Calculated properties

r2SCAN+rVV10 run on Ag(NO3)2 (space group C2/c) finished: mean Bader effective charge QB of Ag = 1.12 e, mean Bader effective charge QB of N = 0.92 e, mean Bader effective charge QB of O = -0.49 e
r2SCAN run on Y-Zr-Mn compound YZrMn17 (space group P1, triclinic) finished: mean Bader effective charge QB of Y = 1.65 e, mean Bader effective charge QB of Zr = 1.39 e, mean Bader effective charge QB of Mn = -0.18 e
r2SCAN run on Mn2Ir5SiB2 (space group P4/mbm, tetragonal) finished: mean Bader effective charge QB of Mn = 1.07 e, mean Bader effective charge QB of Ir = -0.72 e, mean Bader effective charge QB of Si = 1.18 e, mean Bader effective charge QB of B = 0.15 e
r2SCAN run on Nb-Ru-Al compound NbRu3Al2 (space group P4/mmm, tetragonal) finished: mean Bader effective charge QB of Nb = 1.32 e, mean Bader effective charge QB of Ru = -1.73 e, mean Bader effective charge QB of Al = 1.93 e
r2SCAN run on Tb-Cu-Au compound TbCu4Au (space group F-43m, cubic) finished: mean Bader effective charge QB of Tb = 1.58 e, mean Bader effective charge QB of Cu = -0.18 e, mean Bader effective charge QB of Au = -0.85 e
r2SCAN run on Hf4ZnC2As (space group P-6m2, hexagonal) finished: mean Bader effective charge QB of Hf = 1.75 e, mean Bader effective charge QB of Zn = -1.10 e, mean Bader effective charge QB of C = -2.25 e, mean Bader effective charge QB of As = -1.41 e
r2SCAN+rVV10 run on chalcopyrite CuAlTe2 finished: mean Bader effective charge QB of Cu = 0.21 e, mean Bader effective charge QB of Al = 1.97 e, mean Bader effective charge QB of Te = -1.09 e
r2SCAN run on SrCuSF (space group P4/nmm, tetragonal) finished: mean Bader effective charge QB of Sr = 1.62 e, mean Bader effective charge QB of Cu = 0.42 e, mean Bader effective charge QB of S = -1.18 e, mean Bader effective charge QB of F = -0.86 e
r2SCAN run on Ti2VSbN (space group Cmcm) finished: mean Bader effective charge QB of Ti = 1.28 e, mean Bader effective charge QB of V = 0.73 e, mean Bader effective charge QB of Sb = -1.37 e, mean Bader effective charge QB of N = -1.92 e
r2SCAN run on rubidium protactinium titanium oxide (RbPaTiO5) (space group C2/c, monoclinic) finished: mean Bader effective charge QB of Rb = 0.86 e, mean Bader effective charge QB of Pa = 3.02 e, mean Bader effective charge QB of Ti = 2.24 e, mean Bader effective charge QB of O = -1.22 e
r2SCAN run on potassium barium rhenium oxide (KBa2ReO6) (space group P21/c, monoclinic) finished: mean Bader effective charge QB of K = 0.83 e, mean Bader effective charge QB of Ba = 1.63 e, mean Bader effective charge QB of Re = 3.11 e, mean Bader effective charge QB of O = -1.20 e
r2SCAN+rVV10 run on C12H11HgI2N3O2 (space group P-1, triclinic) finished: mean Bader effective charge QB of Hg = 0.54 e, mean Bader effective charge QB of C = 0.43 e, mean Bader effective charge QB of O = -1.20 e, mean Bader effective charge QB of N = -1.30 e, mean Bader effective charge QB of H = 0.11 e, mean Bader effective charge QB of I = -0.30 e
r2SCAN+U run on CrTaO4 (space group P2/c) finished: mean Bader effective charge QB of Cr = 1.94 e, mean Bader effective charge QB of Ta = 3.03 e, mean Bader effective charge QB of O = -1.24 e
r2SCAN+rVV10 run on potassium gold protactinium telluride (KAuPaTe3) (space group Cmcm, orthorhombic) finished: mean Bader effective charge QB of K = 0.81 e, mean Bader effective charge QB of Au = -0.43 e, mean Bader effective charge QB of Pa = 1.91 e, mean Bader effective charge QB of Te = -0.76 e
r2SCAN+rVV10 run on thallium barium uranium selenide (Tl3Ba2USe6) (space group C2/m, monoclinic) finished: mean Bader effective charge QB of Tl = 0.54 e, mean Bader effective charge QB of Ba = 1.44 e, mean Bader effective charge QB of U = 1.99 e, mean Bader effective charge QB of Se = -1.08 e
r2SCAN+rVV10 run on SrHfS3 (space group R-3) finished: mean Bader effective charge QB of Sr = 1.56 e, mean Bader effective charge QB of Hf = 2.28 e, mean Bader effective charge QB of S = -1.28 e
r2SCAN run on technetium phosphide (Tc2P3) (space group C2/m, monoclinic) finished: mean Bader effective charge QB of Tc = 0.43 e, mean Bader effective charge QB of P = -0.29 e
r2SCAN run on NaPd6InO8 (space group Pm-3) finished: mean Bader effective charge QB of Na = 0.89 e, mean Bader effective charge QB of Pd = 0.85 e, mean Bader effective charge QB of In = 1.91 e, mean Bader effective charge QB of O = -0.99 e
r2SCAN run on LaIr2Si2N (space group I4/mmm, tetragonal) finished: mean Bader effective charge QB of La = 1.78 e, mean Bader effective charge QB of Ir = -1.74 e, mean Bader effective charge QB of Si = 2.00 e, mean Bader effective charge QB of N = -2.31 e
r2SCAN run on hafnium gallium nitride (Hf10Ga6N) (space group P-31m, trigonal) finished: mean Bader effective charge QB of Hf = 1.23 e, mean Bader effective charge QB of Ga = -1.72 e, mean Bader effective charge QB of N = -1.96 e
r2SCAN+rVV10 run on lithium silver chloride (LiAgCl4) (space group C2/c, monoclinic) finished: mean Bader effective charge QB of Li = 0.91 e, mean Bader effective charge QB of Ag = 0.93 e, mean Bader effective charge QB of Cl = -0.46 e
r2SCAN+rVV10 run on CsAs (space group P-62m) finished: mean Bader effective charge QB of Cs = 0.70 e, mean Bader effective charge QB of As = -0.70 e
r2SCAN run on strontium actinium uranium nitride (Sr3Ac2UN6) (space group C2/m, monoclinic) finished: mean Bader effective charge QB of Sr = 1.43 e, mean Bader effective charge QB of Ac = 1.95 e, mean Bader effective charge QB of U = 2.45 e, mean Bader effective charge QB of N = -1.77 e
r2SCAN run on rubidium cadmium oxide (Rb2Cd3O4) (space group C2/c, monoclinic) finished: mean Bader effective charge QB of Rb = 0.83 e, mean Bader effective charge QB of Cd = 1.12 e, mean Bader effective charge QB of O = -1.26 e